Simulation summary

When C₆H₄BCl₃N₂Se (C2/m, No. 12) is calculated with rVV10, the cell volume is 954.7 Å³, the number of formula units Z is 4 and the volume per atom is 14.04 Å³.
When CrF₆Mg (R3̄, No. 148) is calculated with PBEsol (remark: doubtful), the cell volume (hexagonal axes) is 303.8 Å³ and the number of formula units Z is 3.
When Al₇Ru (P4/mmm, No. 123) is calculated with vdW-DF, the cell volume is 127.6 Å³ and the number of atoms in the cell is 8.
We ran r²SCAN on garnet-type LLGG and found that its cell volume is 2219 Å³ and its number of atoms in the cell is 160.